formula; space group; system; theory; remark; result
tetragonal Hf4CoNi; I422; -; r²SCAN; -; "ρλ product along the least favorable axis 26.6 ×10⁻¹⁶ Ω m²; spin polarization of the current -38 %"
monoclinic Ca3Ni2Si4O14; C2/c; -; r2SCAN+U; -; "average Bader charge of Ca 1.66 e; average Bader charge of Ni 1.51 e; average Bader charge of Si 3.31 e; average Bader charge of O -1.52 e"
rhombohedral graphite (C); -; -; optB88-vdW; -; lowest zone-center optical phonon frequency (negative if imaginary) 843.1 cm⁻¹
tetragonal BaLa2MnS5; I4/mcm; -; r²SCAN; -; magnetic moment per atom 0.0 μ_B/atom
InAlTeS2; Cm; -; MACE-MPA-0+D3(BJ) (machine-learned potential); -; bulk modulus 37 GPa
tetragonal SrAuGa6; P4/mmm; -; r²SCAN; -; "Fermi-level DOS projected onto Sr 4d orbitals (per eV per Sr atom) 0.27; Fermi-level DOS projected onto Au 5d orbitals (per eV per Au atom) 0.069; Fermi-level DOS projected onto Ga 4s orbitals (per eV per Ga atom) 0.066; Fermi-level DOS projected onto Ga 4p orbitals (per eV per Ga atom) 0.25"
rhombohedral PuCo3; R-3m; (0001) biaxial strain, ε = +1.5%; PBEsol; doubtful; "DOS within ~0.4 eV of E_F 2.013 states/eV per atom; spin polarisation in the vicinity of the Fermi level 73.43 %; maximum spin magnetic moment on a single atom 4.600 Bohr magnetons; strain energy E_s 4.911 meV per atom; direction-averaged in-plane stress σ_ip (positive for tension) 3.807 GPa"
tetragonal Ba2PdAu7; P-4m2; -; r²SCAN; -; "real part of the dielectric function at 633 nm -1.1; Im(ε) at 633 nm 12"
Cs2AgCl2F2; Cmce; -; r2SCAN+rVV10; -; "number of electrons in occupied 5p states per Cs atom 6.0; occupied Cs 5p band center relative to the valence band maximum -6.38 eV; number of electrons in occupied 4d states per Ag atom 9.4; occupied Ag 4d band center relative to the valence band maximum -2.98 eV; number of electrons in occupied 3p states per Cl atom 5.6; occupied Cl 3p band center relative to the valence band maximum -1.74 eV"
tetragonal BaDy2PdO5; P4/mbm; Mg_Dy defect; r2SCAN with HSE06 band edges; further charges may be stable; "zero-phonon line for electron capture in charge state 0 3.25 eV; lattice reorganization energy λ (e⁻ capture, initial q = 0) 0.61 eV; average phonon energy ⟨ħω⟩ for electron trapping at a defect of charge 0 72 meV; classical CC-diagram barrier to nonradiative electron trapping by a defect of charge 0 2.84 eV; luminescence band maximum for radiative capture of an electron by the defect with charge 0 2.64 eV; emission linewidth at 300 K for electron capture by the 0 charge state 0.53 eV"
Ho2CuB8O16; Pbam; -; r²SCAN; -; "total magnetization excluding 4f moments 1 μB per formula unit; magnetization excluding 4f moments 0.044 T"
monoclinic Ag3NiF6; P2_1/c; -; r2SCANh; -; volume 13 A^3/atom
monoclinic Zr4PS5; C2/m; -; r²SCAN; -; "calculated density 4.36 g/cc; E_compound − E_competing phases 25 meV per atom; cohesive energy 5.85 eV per atom; electronic DOS g(E_F) 0.39 per eV per atom"
monoclinic SrZrSi2O7(100) surface; P2_1/c; O termination above O and Si, from the bulk band edges; r²SCAN; -; surface electron affinity χ 2.3 eV
YAl3O6; C2/c; -; r²SCAN; -; "vib. free energy (50 K) 84 meV per atom; vib. free energy (100 K) 84 meV per atom; vib. free energy (200 K) 78 meV per atom; vib. free energy (298 K) 67 meV per atom; vib. free energy (600 K) 0.0 meV per atom; vib. free energy (1000 K) -142 meV per atom"
trigonal NaLi2CoH6; P-3m1; -; r²SCAN; -; "average Bader charge of Na 0.85 e; average Bader charge of Li 0.89 e; average Bader charge of Co 0.28 e; average Bader charge of H -0.49 e"